First-principles data

| crystal | symmetry | system | functional | remark | result |
|---|---|---|---|---|---|
| TaS3 (tantalum trisulfide) | P21/m, #11 | - | r2SCAN+rVV10 | - | centre-to-centre layer separation in the crystal 8.99 angstrom; shortest interatomic distance between layers 3.30 angstrom |
| Fe2(SO4)3 | P21/c | - | r2SCAN+U | - | average Fe Bader charge 2.10 e; average S Bader charge 4.15 e; average O Bader charge -1.39 e |
| Ba4Se3S | R-3m, #166 | - | r2SCAN+rVV10 | - | formation energy from the elements -2.4 eV atom⁻¹ |
| LuRh4B4 | P42/nmc | - | DFT-r2SCAN | - | K0 249 GPa |
| BiCr4Se8 | R-3m, #166 | - | DFT-r2SCAN | - | closest Cr–Se contact distance 2.53 angstrom; closest Bi–Se contact distance 2.89 angstrom |
| C14H12Co3N2O12 | P-1, #2 | - | r2SCAN+rVV10 | - | dE_g/dP -61.3 meV/GPa; theoretical volume deformation potential of the band gap aV 2.33 eV; theoretical V(∂Eg^dir/∂V) 1.46 eV; d ln μ/d ln V of the magnetic moment μ 0.04; hydrostatic bulk modulus 37.9 GPa |
| LaYRhCu | Amm2, #38 | - | DFT-r2SCAN | - | ε2^inter(3 eV) 14; ε2^inter(5 eV) 6.5 |
| melt-quenched amorphous In23.8Ga10.1Sn5.1O61 | - | - | r2SCAN+rVV10 | a learned potential made the glass | Cahill–Pohl κ_min at 300 K 0.94 W/(m K); Cahill–Pohl κ_min in the high-temperature limit 1.1 W/(m K); longitudinal sound velocity 5.15 km s⁻¹; vT 2.60 km s⁻¹ |
| Y2PdPt | Pmn21, #31 | - | DFT-r2SCAN | - | ε2^inter(3 eV) 11; ε2^inter(5 eV) 7.4 |
| CuGaTeS (110) | Cc, #9 | Te termination above Ga, from the bulk band edges | DFT-r2SCAN | - | conduction band minimum below the vacuum level 4.0 eV |
| MgZrAuZn | F-43m, #216 | cell parameters taken from MgZrAuAg | DFT-PBEsol | - | density of states within about 0.2 eV of the Fermi energy 0.425 states/eV per atom; mean Fermi speed 5.560 10⁵ m/s |
| CaF2 (calcium fluoride) | Pnma, #62 | chlorine on the fluorine site, Wyckoff 4c, x = 0.48, y = 0.25, z = 0.84, in the chemical potential limit that most favors the defect | r2SCAN with HSE06 band edges | further charges may be stable | defect formation energy at mid-gap 1.14 eV |
| Ba7Bi3N2 | I4/mmm, #139 | - | SevenNet-l3i5 (machine-learned potential) | - | lowest optical phonon frequency at Γ (imaginary shown as negative) -114.2 cm^-1 |
| C22H18CdN8O8 | P-1, #2 | - | r2SCAN+rVV10 | - | per-atom electron population of the occupied N(2p) states 3.2; occupied N 2p band center relative to the valence band maximum -5.26 eV; per-atom electron population of the occupied H(1s) states 0.7; occupied H 1s band center relative to the valence band maximum -6.10 eV |
| Gd3O4Br | Cmcm, #63 | - | DFT-r2SCAN | - | average electron effective mass 0.76 m0 |
| Mg3RhSn | Cmcm, #63 | - | DFT-r2SCAN | - | reflection dip wavelength λ_dip 650 nm; minimum reflectance of the dip 48 % |